When MnP-type RhSb is calculated with r²SCAN, with independent particles, the extinction coefficient κ of the film at a wavelength of 365 nm is 2.10 and the thin-film refractive index (n) at λ = 365 nm is 3.08.
When AgGe$_2$P$_3$ in Cmc2$_1$, No. 36 is calculated with r²SCAN with the gap of HSE06, with independent particles, the extinction coefficient κ of the film at a wavelength of 365 nm is 2.64 and the thin-film refractive index (n) at λ = 365 nm is 3.34.
When LiIn$_3$AlGeSb$_3$ in Pmn2$_1$, No. 31 is calculated with r²SCAN with the gap of HSE06, with independent particles, the extinction coefficient κ of the film at a wavelength of 365 nm is 3.19 and the thin-film refractive index (n) at λ = 365 nm is 3.67.
We ran r²SCAN, with independent particles on Ti$_2$GaSi$_3$ in C2, No. 5 and found that its extinction coefficient κ of the film at a wavelength of 365 nm is 2.27 and its thin-film refractive index (n) at λ = 365 nm is 3.54.